DFT results

Crystal & Space group & Method & Remark & Result \\
\hline
tetradymite-type Sb$_{2}$SeTe$_{2}$ & - & rev-vdW-DF2 & - & unit-cell volume (hexagonal axes) 462.3 Å³; number of atoms in the cell 15; volume per atom 30.82 Å³ \\
SnCd3Hf4O12 & Im-3 & MACE-MPA-0 (machine-learned potential) & - & unit cell volume (Z = 2) 524.0 Å³ \\
PbSnO3 & R3c & PBE+D3 & - & unit cell volume (hexagonal axes) 431.4 Å³; number of formula units Z 6; volume per atom 14.38 Å³ \\
Cs4BiTaCl12 & R-3m & MACE-MPA-0 (machine-learned potential) & doubtful: it relaxed to a cell whose proportions differ from the given one's by over 8% & conventional cell volume (hexagonal axes) 2204 Å³; number of formula units Z 3 \\
HfTi2Si6 & C222 & HSE & - & volume of the unit cell 263.7 Å³; number of atoms in the cell 18 \\
orthorhombic Y$_{2}$Cu$_{3}$Ga$_{5}$ & Ibam & r²SCAN & - & volume of the conventional unit cell 684.0 Å³; number of atoms in the cell 40 \\
Ag7Cu & Fm-3m & SG4 & - & cell volume V (Z = 4) 514.2 Å³ \\
MgAuGa & P-62m & r²SCAN & - & cell volume V 159.2 Å³; number of formula units Z 3; volume per atom 17.69 Å³ \\